{"formula": "RhSn2", "sg": "I4/mcm", "xc": "r²SCAN+D3", "unit cell volume [Å³]": 232.7, "number of formula units Z": 4, "volume per atom [Å³]": 19.39}
{"formula": "CaSe2", "sg": "I4/mcm", "xc": "r²SCAN", "unit cell volume (12 atoms) [Å³]": 295.8}
{"formula": "BaCuGe3", "sg": "I4mm", "xc": "r²SCAN+SOC", "unit cell volume (Z = 2) [Å³]": 211.8}
{"formula": "Li4HgCd3S6", "sg": "P4_2cm", "xc": "r²SCAN+rVV10", "unit cell volume [Å³]": 587.7, "number of formula units Z": 2}
{"formula": "Ta5NbN6", "sg": "Cm", "xc": "r²SCAN", "unit cell volume [Å³]": 273.1, "number of atoms in the cell": 24, "volume per atom [Å³]": 11.38}
{"formula": "HfTiMn3Si", "sg": "R3m", "xc": "r²SCAN", "unit cell volume (hexagonal axes, Z = 3) [Å³]": 258.5}
{"formula": "FeC4O4·2H2O", "sg": "R-3", "xc": "r²SCAN+U+rVV10", "unit cell volume (hexagonal axes) [Å³]": 1638, "number of atoms in the cell": 135}
{"formula": "Na3BrI2", "sg": "Imm2", "xc": "GGA-PBEsol", "unit cell volume [Å³]": 489.2, "number of atoms in the cell": 12}
{"formula": "Ir2HfAl", "sg": "P4/mmm", "xc": "r²SCAN", "unit cell volume [Å³]": 61.32, "number of formula units Z": 1}
{"formula": "Li8Tl4Bi3Sb", "sg": "P-3m1", "xc": "r²SCAN+rVV10", "unit cell volume (16 atoms) [Å³]": 358.7, "volume per atom [Å³]": 22.42}
{"formula": "BaGd2Se3", "sg": "C2/m", "xc": "HSE06", "unit cell volume (Z = 2) [Å³]": 332.6, "volume per atom [Å³]": 27.72}
{"formula": "BeCd3SeTe3", "sg": "Cm", "xc": "GGA-PBEsol", "unit cell volume [Å³]": 468.1, "number of formula units Z": 2}
{"formula": "Pb2ZrTiO6", "sg": "P4mm", "xc": "GGA-PBE", "unit cell volume [Å³]": 142.6, "number of atoms in the cell": 10}
{"formula": "UPTe", "sg": "I4/mmm", "xc": "r²SCAN", "remark": "doubtful", "unit cell volume [Å³]": 291.6, "number of atoms in the cell": 12}
{"formula": "CuInSiS4", "sg": "I-4", "xc": "MS0", "unit cell volume (14 atoms) [Å³]": 307.5}
{"formula": "Li2TiWO6", "sg": "R3", "xc": "r²SCAN", "unit cell volume (hexagonal axes) [Å³]": 314.7, "number of formula units Z": 3}